Ba₂P₂TeO₉ (P-1), K on the Ba site (KBa), Wyckoff position 2i (0.37, 0.81, 0.42), at the chemical potential limit that most favours the defect / r²SCAN with HSE06 band edges (remark: further charges may be stable) / defect formation energy at the valence band maximum (q = 0) 0.95 eV / defect formation energy at the valence band maximum (q = -1) 2.44 eV
Zn₅Gd₄Ge₆ (Cmc2₁) / r2SCAN / maximum ρλ over the transport axes 278 ×10⁻¹⁶ Ω m² / transport spin polarization 3 %
NbSc₂LaS₆ (Cmcm) / r²SCAN+rVV10 / total magnetic moment per atom 0.00 μ_B/atom
CrOHF (P2₁2₁2₁) / r²SCAN+U / mean atomic volume 9.7 Å^3/atom
Ti₃S₄ (C2/m) / r2SCAN / average Bader volume of Ti 9.6 Å3 / average Bader volume of S 22.9 Å3
Zn₇Sr₃Ba₂ (P-62m) / r2SCAN / saturation magnetization 0.017 T / degree of spin polarisation at the Fermi energy -27 %
SiP, 2D sheet, bilayer, parallel stacking, P over P / r²SCAN+D3(BJ) / EA 4.54 eV
Ga₂CrV₅ (I4/mmm) / r2SCAN / L* value 81 / CIELAB red-green coordinate a* 0.00 / CIELAB b* (+ yellow, − blue) 0.00 / chroma C* 0.00
IrCa₂Si (R3m), neutral Ir vacancy (VIr), 28 atoms/cell / HISS / average DOS within approximately ±0.4 eV of the Fermi level 0.576 states/eV per atom
Ru2NbAl (Fm-3m), holes / r²SCAN + SOC (remark: The undoped crystal's own electrons and holes change the coefficient by 10 μV/K or more up to 10²⁰ per cm³ at 300 K, up to 10²⁰ at 600 K and up to 10²⁰ at 900 K, and the second set's often at heavier doping and lower temperature too. Those values hang on the overlap, and on giving electrons and holes the same relaxation time. HSE06 gives these bands a gap of 0.19 eV) / maximum PF/τ at 300 K 9.6 ×10¹⁰ W/(m K² s) / maximum PF/τ at 600 K 36 ×10¹⁰ W/(m K² s) / maximum PF/τ at 900 K 68 ×10¹⁰ W/(m K² s)
Ni₄Ca₂AsP₃ (P-4m2) / r2SCAN / Ca 3d PDOS at E_F (states/eV/Ca atom) 0.27 / Ni 3d PDOS at E_F (states/eV/Ni atom) 0.70 / As 4s PDOS at E_F (states/eV/As atom) 0.093 / As 4p PDOS at E_F (states/eV/As atom) 0.29 / P 3p PDOS at E_F (states/eV/P atom) 0.43
Al2S3 (Cm) / PET-MAD-S 1.6+D3(BJ) (machine-learned potential) / highest phonon frequency at q = 0 for the cell used in the calculation 538.1 cm⁻¹
Au₅Pd (Cmmm) / r2SCAN / stiffness coefficient c44 42.3 GPa / stiffness coefficient c55 28.8 GPa / stiffness coefficient c66 35.5 GPa
NiCa₂O₃Br (P4/nmm) / r²SCAN+U+rVV10 / ħω_p 1.22 eV / root mean square (RMS) electron velocity on the Fermi surface 2.34 ×10⁵ m/s / figure of merit ρ_0λ 87.8 ×10⁻¹⁶ Ω m² / plasma frequency along the direction where it is lowest 0.28 eV / maximum plasma frequency 1.48 eV / ρ_0λ along the best axis 60.5 ×10⁻¹⁶ Ω m²
Mg₂BaP₂O₈ (P-3), (0001) in-plane biaxial strain of -2% / r2SCAN / E(ε) − E(0) 4.916 meV per atom / mean in-plane stress σ_∥ (positive = tensile) -2.328 GPa
Nb3Mo3SnSi (R3) / r2SCAN / ε_2^inter(3 eV) 24 / ε_2^inter(5 eV) 11
C₁₀H₁₀Br₆CuN₂ (P-1) / r²SCAN+rVV10 / effective mass of holes at 30° to the bc-plane normal 7.6 m0 / hole mass along an axis tilted 19° from [1−1−1] 11 m0 / hole mass along an axis tilted 21° from [11−1] 24 m0
HgCd₅STe₅ (P3m1) / PBEsol / lowest zone-center optical phonon frequency (negative if imaginary) 16.88 cm⁻¹
Tl2Pm2US6 (C2/m) / HSE06 (remark: 4f levels left out) / calculated lowest direct bandgap 2.52 eV
InCdAgSe₃ (Cm) / HSE06 + SOC / undoped Seebeck coefficient at 600 K -387 μV/K / undoped Seebeck coefficient at 900 K -262 μV/K
AuFePd₂ (P4/mmm) / PET-OMat-S (machine-learned potential) / ΔE_f -0.11 eV per atom
Zr2Ga (I4/mcm), (112) surface / r2SCAN / electron work function 3.53 eV
IrNa₃Cl₇ (Cm) / HSE06 / calculated lowest direct bandgap 1.36 eV
Ga₄HgSb₄Se (R3m) / r²SCAN+rVV10 / G-modulus 30.2 GPa / modulus of elasticity 76.5 GPa / transverse contraction ratio 0.27 / density 6.09 g/cm³ / incompressibility K 55.0 GPa / universal elastic anisotropy index 0.57